DFT results

With HSE06, we obtain for Cd2Be3S5 [I-4m2] a volume of 18.2 Å³ per atom.

Calculations on ZrS2Br2 [C2/m] with HSE06 yield a theoretical band gap of 2.34 eV.

With r2SCAN + spin-orbit coupling, we obtain for electrons in Be2TeS [I-42d] a highest power factor over relaxation time (300 K) of 8.5 ×10¹⁰ W/(m K² s), a highest power factor over relaxation time (600 K) of 24 ×10¹⁰ W/(m K² s) and a highest power factor over relaxation time (900 K) of 42 ×10¹⁰ W/(m K² s).

With r2SCAN, we obtain for Li4SrYb2P4 [#71] a quadrupole coupling size (Sr) of 39.0 MHz and a highest NQR line (Sr) of 6.35 MHz.

Calculations on Sc3As2 [R-3m] with PBEsol yield a density of states within about 0.2 eV of the Fermi level of 0.842 states/eV per atom.

Calculations on a neutral Zn monovacancy (VZn) in Ta4PtZn2 [#191] with r2SCAN yield a change of the net moment by a vacancy of 0.00 μB.

Calculations on LiTiO(AsO4) [Pnma] with r2SCAN yield a rms displacement at 298 K (As, a) of 0.071 Å, a rms displacement at 298 K (As, b) of 0.063 Å, a rms displacement at 298 K (As, c) of 0.063 Å, a rms displacement at 298 K (O, a) of 0.098 Å, a rms displacement at 298 K (O, b) of 0.100 Å and a rms displacement at 298 K (O, c) of 0.088 Å.

With r2SCAN, we obtain for Ca2PdZn3Ge4 [P-4m2] an interband ε2 (3 eV) of 16 and an interband ε2 (5 eV) of 7.8.